With MS-B86bl, we obtain for La substituting for Ca in CaC6 (P63/mmc) (1 in 8) (remark: doubtful: it includes the strain energy of another functional's geometry) a substitution energy of -0.63 eV. With DFT (r2SCAN), we obtain for Sm$_{2}$Co$_{2}$Si$_{2}$B (C2/m) a bulk modulus B$_{0}$ of 108 GPa. With r2SCAN+rVV10, we obtain for amorphous titanium zirconium oxide (Ti$_{0.88}$Zr$_{0.12}$O$_{2}$) (remark: a learned potential made the glass) an average BEC of O of -2.68 e, an average BEC of Ti of 5.32 e and an average BEC of Zr of 5.67 e. Calculations on GdIrBr$_{6}$ (C2) with r2SCAN+rVV10 yield a paramagnetic Curie–Weiss temperature of -0.33 K. With r2SCAN+rVV10, we obtain for I-4 Ni3P(110) on I41md NbP(001) a minimum distance across the interface d$_{min}$ of 2.33 Å. With rSCAN, we obtain for CsLaS2 (R3m) a heat of formation of -2.14 eV/atom. With DFT (r2SCAN), we obtain for YAu$_{2}$Zn$_{9}$ (I4$_{1}$/amd) a 4d-projected local density of states at the Fermi level per eV per yttrium atom of 0.81, a 5d-projected local density of states at the Fermi level per eV per gold atom of 0.049 and a 3d-projected local density of states at the Fermi level per eV per zinc atom of 0.005. With HSE06 with spin–orbit coupling, we obtain for valence-band holes in magnesium fluoroborate (C2/m) (remark: The holes are so heavy that they may hop rather than move in bands, which the calculation assumes) a Seebeck coefficient (1e+18 cm⁻³ doping, 300 K) of 794 uV/K, a Seebeck coefficient (1e+19 cm⁻³ doping, 300 K) of 596 uV/K, a Seebeck coefficient (1e+20 cm⁻³ doping, 300 K) of 398 uV/K and a Seebeck coefficient (1e+21 cm⁻³ doping, 300 K) of 198 uV/K. Calculations on Fe$_{5}$RhIr$_{2}$ (I4/mmm) with DFT (r2SCAN) yield a real part of the dielectric function at 633 nm of 4.7 and an Im(ε) at 633 nm of 22. Calculations on TaNi$_{2}$Sb$_{2}$ (Pnma) with r2SCAN+rVV10 yield an interband part of Im ε(ω) at a photon energy of 0.5 eV of 28, an interband part of Im ε(ω) at a photon energy of 0.75 eV of 22, an interband part of Im ε(ω) at a photon energy of 1 eV of 14, an interband part of Im ε(ω) at a photon energy of 1.25 eV of 17, an interband part of Im ε(ω) at a photon energy of 1.5 eV of 17 and an interband part of Im ε(ω) at a photon energy of 2 eV of 16. With r2SCAN+U, we obtain for NiWO4 (P2/c) an E above hull of 0.0 meV atom⁻¹ and a mass density of 7.91 g cm⁻³. With DFT (r2SCAN), we obtain for YSc$_{2}$ZrO (P4/mmm) an interband part of Im ε(ω) at a photon energy of 3 eV of 11 and an interband part of Im ε(ω) at a photon energy of 5 eV of 6.4. With AM05, we obtain for Mo$_{2}$In$_{3}$Sb (Fmm2) a calculated E$_{g}$ of 0.00 eV. With r2SCAN+rVV10, we obtain for Sn$_{2}$SbAs (R3m) an electronic density of states N(E$_{F}$) with SO coupling of 0.40 per eV per atom. With r2SCAN+rVV10, we obtain for a film of orthorhombic Pb$_{3}$O$_{4}$(110) on hexagonal MoTe$_{2}$(0001) a work of interfacial separation of 0.320 J/m2, a minimum distance across the interface d$_{min}$ of 3.54 Å and an interface dipole of -0.0696 eV. Calculations on TiIrCoAl (F-43m) with DFT (PBEsol) yield a density of states within about 0.4 eV of the Fermi energy of 0.514 states/eV per atom and a largest local spin magnetic moment μ$_{spin}$ of 0.929 μB.